Crystal; Symmetry; Theory; Result
orthorhombic LiCdVO4; Cmcm, orthorhombic; r2SCAN meta-GGA; "electronic part of the relative permittivity (εel) 3.82; lowest zone-center optical phonon frequency 98 cm-1; highest Γ-point phonon frequency including LO–TO splitting 938 cm-1; wavenumber of the lowest infrared-active vibration 101 cm-1; birefringence Δn at zero frequency 0.50"
Ag2InAlTe4; I-4; r2SCAN meta-GGA; electronic part of the relative permittivity (εel) 8.55
LiCaAs; P63/mmc; r2SCAN meta-GGA; electronic part of the relative permittivity (εel) 8.08
tetragonal Ba2HfSe4; I4/mmm, tetragonal; r2SCAN meta-GGA; electronic part of the relative permittivity (εel) 7.18